When ThCu2P2 (P-3m1) is calculated with r2SCAN, the ε∞ is 20.9, the phonon contribution to the static permittivity is 8.84, the index of refraction is 4.57, the optical birefringence is 0.309, the reflectance R (hν < Eg) is 0.411 and the electronic dipole polarizability is 18.7 Å³ per formula unit.
When Ge2 La6 Mg1 Se14 (P3) is calculated with r²SCAN+rVV10, the dE_g/dP is -36.2 meV/GPa, the calculated V(dE_g/dV) is 2.07 eV, the calculated slope of the minimum direct gap vs. ln(V/V0) is 1.29 eV and the hydrostatic bulk modulus is 57.3 GPa.
We ran SOGGA on Bi4 S2 Se1 Te3 (Imm2) (remark: doubtful: it includes the strain energy of another functional's geometry) and found that its ΔHf is 0.0 eV/atom.
When CeCm4O10 (I4/mmm) is calculated with r2SCAN, the L* value is 52, the CIE 1976 a* coordinate is -6, the CIELAB b* (+ yellow, − blue) is 6 and the CIELAB chroma is 9.
We ran r²SCAN+D3(BJ) on a nanosheet of Pt2 S1 Se5 Ta1 (Cm) (2 monolayers) and found that its N(E) within ~0.2 eV of EF is 0.442 states/eV per atom.
When Ca10(PO4)6Se (P-3) is calculated with r2SCAN, the avg. Bader charge (Ca) is 1.64 e, the avg. Bader charge (P) is 3.87 e, the avg. Bader charge (O) is -1.59 e and the avg. Bader charge (Se) is -1.46 e.
When Au1 Rh2 Si4 (R-3m) is calculated with r2SCAN, the K0 is 160 GPa.
We ran r²SCAN+SOC on In1 N4 Sc1 Y2 (Pmmm) and found that its ΔHf is -1.5 eV/atom.
We ran r²SCAN+SOC on hole transport in Ba1 Bi1 Na1 (P-62m) (remark: The undoped crystal's own electrons and holes change the coefficient by 10 μV/K or more up to 10¹⁸ per cm³ at 600 K and up to 10¹⁹ at 900 K, and the second set's often at heavier doping and lower temperature too. Those values, of which some even have their sign reversed, hang on the gap, and on giving electrons and holes the same relaxation time. r2SCAN usually makes a gap too narrow. HSE06 gives these bands a gap of 0.47 eV) and found that its peak τ-scaled power factor σS²/τ at 300 K under the constraint abs(S) ≥ 100 μV K⁻¹ is 2.8 ×10¹⁰ W/(m K² s).
When NiCoO3 (P-1) is calculated with HSE06, the calculated minimum direct band gap is 2.11 eV.
We ran r2SCAN on Ir1 Rh1 (P4/mmm) and found that its imaginary part of the interband dielectric function at 3 eV is 16 and its imaginary part of the interband dielectric function at 5 eV is 3.8.
We ran PET-OMat-S (machine-learned potential) on the neutral point defect Cl_N in Cl1 N2 Sr2 (C2/c) (30-atom host supercell, chemical potentials taken from the elemental phases) and found that its energy of formation is 0.7 eV.
When the point defect P_Te (site 3 of 4) in Bi4 Ge1 Te7 (P-3m1) (1 out of 21) is calculated with MACE-MPA-0 (machine-learned potential) (remark: doubtful: it includes the strain energy of another functional's geometry), the energy of substitution is 1.2 eV.
We ran HSE06 on Nb4 S8 V1 (P63/mmc) and found that its calculated bandgap is 0.0 eV.
When Mn1 Na3 Pu2 Te6 (C2/m) is calculated with r²SCAN+rVV10, the total DOS at the Fermi energy calculated with SOC is 0.46 per eV per atom.
We ran r2SCAN on the (001) surface of Zr8N5 (P-4m2) (ending in ZrN over Zr) and found that its vacuum work function is 3.2 eV.
We ran r²SCAN+SOC on Ba5Sb3F (I4/mcm) (remark: The undoped crystal's own electrons and holes change the coefficient by 10 μV/K or more up to 10¹⁸ per cm³ at 900 K, and the second set's often at heavier doping and lower temperature too. Those values hang on the gap, and on giving electrons and holes the same relaxation time. r2SCAN usually makes a gap too narrow. HSE06 gives these bands a gap of 0.95 eV) and found that its Seebeck coefficient Sa of the undoped material at 600 K is 36 uV/K, its intrinsic Scc(600 K) is -604 uV/K and its intrinsic Scc(900 K) is -484 uV/K.
When Cu3 In2 Pd2 (C2/m) is calculated with MACE-MPA-0 (machine-learned potential), the Hill-averaged shear modulus GH is 31.20 GPa, the Hill Young's modulus EH is 85.56 GPa, the ν_VRH is 0.371, the longitudinal sound speed in the polycrystalline material is 3.980 km s⁻¹, the polycrystalline transverse sound velocity is 1.802 km s⁻¹ and the Debye temperature from elastic constants is 241.9 K.
When Al2 Pt1 Ti1 (P4/mmm) is calculated with r2SCAN, the N(E) within ~0.2 eV of EF is 0.477 states/eV per atom and the Fermi velocity averaged over the Fermi surface is 5.044 10⁵ m/s.
When C9H13NO3 (P-1) is calculated with r²SCAN+rVV10 shifted to the HSE06 gap, the long-wavelength index of refraction is 1.65, the ε∞ is 2.71, the refractive index n (λ = 589 nm) is 1.66, the optical birefringence (λ → ∞) is 0.102, the Δn(589 nm) is 0.110 and the Abbe coefficient is 58.
When wollastonite-type CaGeO3 is calculated with r²SCANh, the ε∞ is 2.85, the lowest optical phonon frequency ω_opt(Γ) is 64 1/cm and the maximum zone-center phonon frequency with LO-TO splitting is 977 1/cm.
When Ba1 H1 I1 S1 (P63mc) is calculated with PBEsol, the average electron effective mass is 0.72 m_0.
When Ag3 F7 Hf1 (Cm) is calculated with r2SCAN, the conduction-band density-of-states effective mass is 0.66 m_0, the conduction-band effective DOS at 300 K is 1.4e+19 cm^-3, the energy separation to the next conduction band is 3.52 eV, the hole effective mass mh* is 12 m_0, the mdh* is 22 m_0 and the effective valence band density of states (300 K) is 2.6e+21 cm^-3.
We ran r²SCAN with HSE06 band edges on the point defect V_B in cubic BAs (remark: further charges may be stable) and found that its PL band width W(300 K) for electron capture by the 0 state is 0.24 eV.
We ran r2SCAN on SmAuPb (P63/mmc) and found that its nearest-neighbour bond length d(Au–Pb) is 2.77 Å and its nearest-neighbour bond length d(Sm–Au) is 3.37 Å.
We ran r2SCAN on C6 Sc1 Ta5 (C2/m) and found that its calculated bandgap is 0.0 eV.
When B2 Co1 Cr2 (Cmmm) is calculated with r2SCAN, the EFG Vzz (Cr) is -0.32 ×10²¹ V/m², the quadrupole asymmetry parameter for chromium is 0.94, the Cr quadrupolar coupling constant CQ (absolute value) is 1.15 MHz, the highest NQR transition frequency for Cr is 0.655 MHz, the EFG Vzz (Co) is -2.61 ×10²¹ V/m² and the quadrupole asymmetry parameter for cobalt is 0.03.
We ran r2SCAN on Ge1 Nb3 Si2 Zr3 (P-62m) and found that its cell volume per atom is 18 Å^3/atom.
When FrCmCl4 (P-1) is calculated with r²SCAN+rVV10, the hole mass 8° off [110] is 3.6 m_0, the hole mass 8° off [1−10] is 7.8 m_0 and the hole effective mass at 8° from the c* axis is 20 m_0.
We ran PBEsol on Ge2 La1 Mg1 (P4/mmm) and found that its min. optical phonon freq. at Γ (imag. as negative) is 62.42 1/cm.
We ran rev-vdW-DF2 on Al1 Au2 Ca1 Ga1(100) (P4/nmm) (t_film = 6.5 Å) (remark: doubtful) and found that its N(E) within ~0.2 eV of EF is 0.469 states/eV per atom.
We ran r2SCAN on the (001) surface of MnCoAl (I4mm) and found that its specific surface energy is 1.6 J m⁻².